ordered GaSb0.25As0.75 (P3m1, trigonal) | revPBE | unit cell volume (8 atoms) 207.9 Å³ | volume per atom 25.99 Å³
tetragonal platinum monosulfide | DFT (PBEsol) | unit cell volume 73.22 Å³ | number of formula units Z 2 | volume per atom 18.31 Å³
SnMoO5 (Pm) | PET-OMAD-S (machine-learned potential) | unit cell volume 94.76 Å³ | number of formula units Z 1
Li2HgSiO4 (Pc) | r2SCAN meta-GGA | unit cell volume 182.9 Å³ | number of formula units Z 2
BNH5F (Cmc2_1, orthorhombic) | DFT-LDA | unit cell volume 219.9 Å³ | number of atoms in the cell 32
SiGe5Sb8 (Pm) | DFT (PBE) | unit cell volume 479.8 Å³ | number of formula units Z 1
CaCoCu2O4 (P4/mmm) | HSE06 hybrid DFT (remark: doubtful) | unit cell volume (Z = 1) 99.63 Å³
HgIn7 (Fm-3m) | SevenNet-l3i5 (machine-learned potential) | unit cell volume 878.9 Å³ | number of atoms in the cell 32
gallium(II) selenide (GaSe) (I4/mmm, tetragonal) | PBEsol+D3(BJ) | unit cell volume 153.7 Å³ | number of atoms in the cell 8
stannite-type Ag2ZnGeSe4 | DFT (PBEsol) | unit cell volume (16 atoms) 387.4 Å³
HfPdNiGa (F-43m, cubic) | DFT (PBEsol) | unit cell volume 236.2 Å³ | number of formula units Z 4 | volume per atom 14.76 Å³
CaRu2SiP (Fmm2, orthorhombic) | PET-OMat-S (machine-learned potential) | unit cell volume (Z = 4) 331.1 Å³
Ca2ThF6 (P6_3/mmc, hexagonal) | r²SCAN+rVV10 | unit cell volume (18 atoms) 258.5 Å³
Au2PbSnO4 (P-3m1, trigonal) | DFT (PBE) | unit cell volume (Z = 1) 141.5 Å³
Pb2Bi2Te5 (Cm) | DFT (PBE) | unit cell volume 668.3 Å³ | number of atoms in the cell 18 | volume per atom 37.13 Å³
Ba2CaRh (Immm, orthorhombic) | r²SCAN+rVV10 | unit cell volume 333.4 Å³ | number of atoms in the cell 8
Hf4S5Te3 (Pm, monoclinic) | rVV10 | unit cell volume 316.3 Å³ | number of formula units Z 1
Mo2IrNiSi2 (F-43m, cubic) | r2SCAN meta-GGA | unit cell volume (96 atoms) 1478 Å³
Gd6Mg23C (Fm-3m, cubic) | r2SCAN meta-GGA | unit cell volume 2898 Å³ | number of atoms in the cell 120
GaAl3As4 (Pmm2, orthorhombic) | DFT (PBEsol) | unit cell volume 183.9 Å³ | number of formula units Z 1 | volume per atom 22.98 Å³
Ti2MoMn3 (P4/mmm, tetragonal) | r2SCAN meta-GGA | unit cell volume (Z = 1) 78.85 Å³ | volume per atom 13.14 Å³
MoRu2Si (P4/mmm, tetragonal) | HSE06 hybrid DFT | unit cell volume (4 atoms) 52.84 Å³ | volume per atom 13.21 Å³
AgMn14S14I (I-4, tetragonal) | HSE06 hybrid DFT | unit cell volume (Z = 2) 1375 Å³
CsK2Ag3P2 (R-3m, rhombohedral) | r²SCAN+rVV10 | unit cell volume (hexagonal axes, 24 atoms) 646.1 Å³ | volume per atom 26.92 Å³